Ga2B3N3As2 in Cm was studied in DFT (PBE), where its unit cell volume equals 225.5 Å³, its number of formula units Z equals 2 and its volume per atom equals 11.28 Å³.
Within DFT (PBE), MgZnSn in F-43m is found to have a unit cell volume (12 atoms) of 289.9 Å³ and a volume per atom of 24.16 Å³.
Within DFT (r2SCAN), Pb3Ge2Sn in I-4m2 is found to have a unit cell volume (Z = 2) of 407.6 Å³.
Sr2ZrNbO6 in P4/mmm was studied in DFT (PBEsol), where its unit cell volume equals 134.7 Å³ and its number of atoms in the cell equals 10.
Cd2ZnSeTe2 in Imm2 was studied in DFT-LDA, where its unit cell volume (12 atoms) equals 346.1 Å³ and its volume per atom equals 28.84 Å³.
Within DFT (r2SCAN), YScB12 in P4/mmm is found to have a unit cell volume (14 atoms) of 135.4 Å³ and a volume per atom of 9.670 Å³.
FeB-type hafnium monosilicide in Pnma was studied in DFT (PBEsol), where its unit cell volume equals 133.4 Å³, its number of formula units Z equals 4 and its volume per atom equals 16.68 Å³.
neptunium tetraboride in P4/mbm was studied in DFT (r2SCAN), where its unit cell volume (20 atoms) equals 206.2 Å³.
cadmium metavanadate in C2/m was studied in DFT (PBEsol) (remark: doubtful), where its unit cell volume (Z = 2) equals 250.7 Å³.
Ba3PbUS6 in R-3c was studied in r²SCAN+rVV10, where its unit cell volume (hexagonal axes) equals 1903 Å³ and its number of formula units Z equals 6.
Within DFT (r2SCAN), Ti3CoNi2Ga3 in P-62c is found to have a unit cell volume of 244.1 Å³ and a number of atoms in the cell of 18.
TaNb3AsBi3 in Pmm2 was studied in optPBE-vdW, where its unit cell volume (Z = 1) equals 177.6 Å³ and its volume per atom equals 22.21 Å³.